AgSe2 (space group Pnnm)
functional: PBEsol
mean atomic volume: 23 Å³ per atom